DFT results

crystal; space group; system; theory; remark; result
KPt2Pb2; C2/m, No. 12; -; r2SCAN; -; density of states at the Fermi level with spin-orbit coupling 0.51 per eV per atom
1L-arsenene contacted by Pd (111); -; -; r2SCAN+rVV10; the sheet didn't stay whole; "work per unit area to rigidly separate the interface 2.02 J/m2; monolayer–substrate separation 2.16 Å; WF of the contact 5.36 eV; vacuum level change (sheet-covered minus bare surface) -0.610 eV"
Cs2UO2(P2O7); Pmmn; -; r2SCAN; -; "U-site V_zz 97.4 ×10²¹ V/m²; η_Q(U) 0.11"
BaZnPF; P4/nmm; -; DD-RSH-CAM with spin-orbit coupling; -; calculated excess of the smallest direct bandgap over the fundamental bandgap at the DD-RSH-CAM level 0.00 eV
Cs5F4Cl; C2/m, No. 12; -; HSE06; -; lowest zone-center optical phonon frequency (negative if imaginary) 27.78 cm^-1
Fe3Co4Al; P4/mmm; -; r2SCAN; -; "degree of cancellation of the positive thermal expansivity contribution by negative-γ phonon modes at room temperature (r2SCAN meta-GGA) 0.00 %; α_V/3 at room temperature (r2SCAN, full QHA) 8.8 10⁻⁶/K"
LiTl2MoCl6; R-3m, No. 166; -; r2SCAN+U+rVV10; -; magnitude of the Mo spin magnetic moment with spin-orbit coupling 2.11 Bohr magnetons
Li12Mg6Ga; R-3, No. 148; -; r2SCAN+rVV10; -; "shear elastic modulus 14 GPa; modulus of elasticity 34 GPa"
SrLa3Ni2O8; Amm2, No. 38; -; r2SCAN+U; -; "n-type DOS effective mass 3.0 m_e; effective DOS N_c (T = 300 K) 1.3e+20 cm⁻³; separation between the lowest conduction band and the next one of the same spin 3.16 eV; spin splitting between the conduction band edges 1.46 eV; hole effective mass 0.70 m_e; hole DOS effective mass 2.3 m_e"
GaBP2; P3m1; +3% biaxial strain in the (0001) plane; PET-OMAD-S+D3(BJ) (machine-learned potential); without LO-TO splitting; highest Γ-point phonon frequency 722 cm^-1
AuGa2; Fm-3m; (110) surface, ending in half a plane of AuGa2 over AuGa2; r2SCAN; -; surface energy 0.8 J/m2
TiNi2Si; Fm-3m, No. 225; -; PBEsol; -; "single-crystal elastic constant C44 74.60 GPa; polycrystalline Poisson's ratio ν (Hill average) 0.426"